| Compound | Space group | Functional | Result |
|---|---|---|---|
| SrAu8Bi3 | P3m1 | r²SCAN | mean Bader charge on strontium atoms 1.46 e; mean Bader charge on gold atoms -0.34 e; mean Bader charge on bismuth atoms 0.42 e |
| Cs3PuS8Tm3 | R-3m, #166 | r²SCAN+rVV10 | mean Bader charge on cesium atoms 0.81 e; mean Bader charge on thulium atoms 1.98 e; mean Bader charge on plutonium atoms 1.97 e; mean Bader charge on sulfur atoms -1.29 e |
| Ti2Nb3Mo2 | C2/m | r²SCAN | mean Bader charge on titanium atoms 0.95 e; mean Bader charge on niobium atoms -0.10 e; mean Bader charge on molybdenum atoms -0.80 e |
| ZrPdGa2 | Cmcm | r²SCAN | mean Bader charge on zirconium atoms 1.54 e; mean Bader charge on palladium atoms -1.14 e; mean Bader charge on gallium atoms -0.20 e |
| AgCs2Sb | Cmcm, #63 | r²SCAN+rVV10 | mean Bader charge on cesium atoms 0.69 e; mean Bader charge on silver atoms -0.34 e; mean Bader charge on antimony atoms -1.05 e |
| GeTe2 | Fdd2, #43 | r²SCAN+rVV10 | mean Bader charge on germanium atoms 0.42 e; mean Bader charge on tellurium atoms -0.21 e |
| NiB | P212121 | r²SCAN | mean Bader charge on nickel atoms 0.20 e; mean Bader charge on boron atoms -0.20 e |
| Ca5Al2Si3O14 | C2/c | r²SCAN | mean Bader charge on calcium atoms 1.60 e; mean Bader charge on aluminum atoms 2.61 e; mean Bader charge on silicon atoms 3.32 e; mean Bader charge on oxygen atoms -1.66 e |
| Cu3Ag | P21/m | r²SCAN | mean Bader charge on copper atoms 0.02 e; mean Bader charge on silver atoms -0.07 e |
| Ni2O8Rh3 | C2/m, #12 | r²SCAN+U | mean Bader charge on nickel atoms 1.37 e; mean Bader charge on rhodium atoms 1.58 e; mean Bader charge on oxygen atoms -0.94 e |
| RaMn2As2 | I4/mmm | r²SCAN+rVV10 | mean Bader charge on radium atoms 1.40 e; mean Bader charge on manganese atoms 0.77 e; mean Bader charge on arsenic atoms -1.47 e |
| Cu4GaMn | Cmmm, #65 | r²SCAN | mean Bader charge on manganese atoms 0.66 e; mean Bader charge on copper atoms -0.21 e; mean Bader charge on gallium atoms 0.18 e |
| C3Si3Ti4V2 | C2/c, #15 | r²SCAN | mean Bader charge on titanium atoms 1.53 e; mean Bader charge on vanadium atoms 1.26 e; mean Bader charge on silicon atoms -0.99 e; mean Bader charge on carbon atoms -1.89 e |
| AlAs2Fr2Na | Ibam, #72 | r²SCAN+rVV10 | mean Bader charge on francium atoms 0.68 e; mean Bader charge on sodium atoms 0.80 e; mean Bader charge on aluminum atoms 1.93 e; mean Bader charge on arsenic atoms -2.04 e |
| H8O8PdSr2 | P2_1/c, #14 | r²SCAN | mean Bader charge on strontium atoms 1.67 e; mean Bader charge on palladium atoms 1.54 e; mean Bader charge on oxygen atoms -1.19 e; mean Bader charge on hydrogen atoms 0.58 e |
| Ag2F9HgRb3 | P-3m1, #164 | r²SCAN | mean Bader charge on rubidium atoms 0.92 e; mean Bader charge on silver atoms 1.21 e; mean Bader charge on mercury atoms 1.33 e; mean Bader charge on fluorine atoms -0.72 e |